[r²SCAN] TaNb₂N₅ (Cmc2₁, no. 36): avg. distance from Nb to its 6 NNs = 2.091 Å